* monoclinic HfPtZn11 [C2/m]: r2SCAN L* value 79, CIELAB a* 3, CIELAB b* 3, CIELAB chroma 4
* orthorhombic Hf3AlN [Cmcm]: r2SCAN TCR at 300 K 0.38 % per K, resistivity ρ at T = 77 K 4.5 μΩ cm, electrical resistivity ρ at 300 K of a 8 nm wire oriented along the most favourable of the three axes 20 μΩ cm, current-weighted electron mean free path at 300 K 5.4 nm, Drude relaxation time at 300 K 10 fs, Wiedemann–Franz electronic thermal conductivity at 300 K 24 W m⁻¹ K⁻¹
* BaRh2Al5 [Immm]: r2SCAN partial DOS of Ba 5d states at E_F per eV and Ba atom 0.43, partial DOS of Rh 4d states at E_F per eV and Rh atom 0.39, partial DOS of Al 3p states at E_F per eV and Al atom 0.36
* TaCl4 [C2/m]: r²SCAN+rVV10 incompressibility 20 GPa
* La3MgNi3 [Cmcm]: r2SCAN nearest-neighbour Ni–Ni distance 2.57 angstrom, nearest-neighbour Mg–Ni distance 2.69 angstrom, nearest-neighbour La–Ni distance 2.93 angstrom
* monoclinic Mn7Fe3 [P21]: r2SCAN V/N 13.5 Å³/atom
* tetragonal Mg11Zn4InS16 [I-42m]: r2SCAN V/N 22.3 Å³/atom
* I4/mcm W2B(001) on I-42d MgGeP2(001): r²SCAN+rVV10 shortest interatomic distance across the interface 2.43 angstrom